| compound | space group | theory | result |
|---|---|---|---|
| Y3Te2 | Pnma | r2SCAN+rVV10 | elongation of the Wulff shape 1.06; flatness of the Wulff construction 1.04; relative area of the most exposed facet family in the Wulff construction 19 %; weighted surface energy of the Wulff shape 0.976 J m⁻²; E_f of a 5 nm nanoparticle -1.064 eV per atom; Wadell sphericity of the Wulff polyhedron 0.95 |
| tetragonal intermetallic ZrMo2Al4 | I4/mmm | r²SCAN | elongation of the Wulff shape 1; flatness of the Wulff construction 1.1; weighted surface energy of the Wulff shape 1.985 J m⁻²; E_f of a 5 nm nanoparticle -0.149 eV per atom; Wadell sphericity of the Wulff polyhedron 0.95 |
| monoclinic Al2Ge2O7 | C2/c | r²SCAN | elongation of the Wulff shape 1.141; flatness of the Wulff construction 1.07; relative area of the most exposed facet family in the Wulff construction 36 %; weighted surface energy of the Wulff shape 1.33 J m⁻²; E_f of a 5 nm nanoparticle -2.352 eV per atom; Wadell sphericity of the Wulff polyhedron 0.92 |
| tetragonal NaTiBO4 | I-4 | r²SCAN | elongation of the Wulff shape 1.12; flatness of the Wulff construction 1; relative area of the most exposed facet family in the Wulff construction 61 %; weighted surface energy of the Wulff shape 0.606 J m⁻²; E_f of a 5 nm nanoparticle -2.717 eV per atom; Wadell sphericity of the Wulff polyhedron 0.90 |
| triclinic copper zinc germanide Cu7Zn4Ge | P-1 | r2SCAN+rVV10 | elongation of the Wulff shape 1.04; flatness of the Wulff construction 1.04; weighted surface energy of the Wulff shape 1.448 J m⁻²; E_f of a 5 nm nanoparticle 0.094 eV per atom; Wadell sphericity of the Wulff polyhedron 0.92 |
| orthorhombic dysprosium chromium oxide DyCrO3 | Pnma | r2SCAN+rVV10 | elongation of the Wulff shape 1; flatness of the Wulff construction 1.04; weighted surface energy of the Wulff shape 2.05 J m⁻²; E_f of a 5 nm nanoparticle -3.133 eV per atom |
| Tm3Co2Si7 | Cmmm | r²SCAN | elongation of the Wulff shape 1.09; flatness of the Wulff construction 1.002; weighted surface energy of the Wulff shape 1.31 J m⁻²; E_f of a 5 nm nanoparticle -0.469 eV per atom; Wadell sphericity of the Wulff polyhedron 0.92 |
| orthorhombic iron boride FeB2 | Pnma | r²SCAN | elongation of the Wulff shape 1.09; flatness of the Wulff construction 1.16; relative area of the most exposed facet family in the Wulff construction 22 %; weighted surface energy of the Wulff shape 3.03 J m⁻²; E_f of a 5 nm nanoparticle 0.032 eV per atom; Wadell sphericity of the Wulff polyhedron 0.947 |